When Tl<sub>2</sub>MnSiTe<sub>4</sub> (I-42m, no. 121) is calculated with DFT (PBEsol), the volume of the conventional unit cell is 468.5 Å³, the number of formula units Z is 2 and the volume per atom is 29.28 Å³.

When LaNi4Sn2 (I4/mcm) is calculated with DFT (r2SCAN), the cell volume V is 468.7 Å³ and the number of atoms in the cell is 28.

We ran DFT (r2SCAN) on TiV<sub>2</sub>Si<sub>6</sub> (C222, no. 21) and found that its volume of the unit cell is 233.3 Å³, its number of atoms in the cell is 18 and its volume per atom is 12.96 Å³.

When InGa<sub>3</sub>P<sub>3</sub>As (P3m1, no. 156) is calculated with GFN1-xTB (tight binding), the unit cell volume (8 atoms) is 186.8 Å³.

When TiSn (P63/mmc) is calculated with vdW-DF-cx, the conventional cell volume is 106.8 Å³, the number of formula units Z is 2 and the volume per atom is 26.70 Å³.

When Pd<sub>2</sub>AuIn<sub>2</sub> (P4/mbm, no. 127) is calculated with DFT (PBEsol), the unit cell volume (10 atoms) is 177.8 Å³.

When FrCsPtH<sub>2</sub> (Cmcm, no. 63) is calculated with PET-MAD-S 1.6 (machine-learned potential) (remark: doubtful: it relaxed to a cell whose proportions differ from the given one's by over 8%), the unit-cell volume is 570.9 Å³ and the number of formula units Z is 4.

We ran HSE12s on HfNi2Si2 (I4/mmm) and found that its volume of the conventional unit cell is 132.8 Å³ and its number of formula units Z is 2.

We ran DFT-LDA on B4P3N (Imm2) and found that its unit cell volume is 222.9 Å³ and its number of atoms in the cell is 16.

We ran DFT (PBEsol) on Mn<sub>5</sub>Ni (P-62m, no. 189) and found that its unit cell volume (Z = 1) is 61.58 Å³.

When Cd<sub>3</sub>Zn (Fm-3m, no. 225) is calculated with DFT (PBEsol), the conventional cell volume is 317.3 Å³ and the number of formula units Z is 4.

We ran DFT-LDA on Ba2MgCdPt4In2 (C222) and found that its unit cell volume (20 atoms) is 449.1 Å³.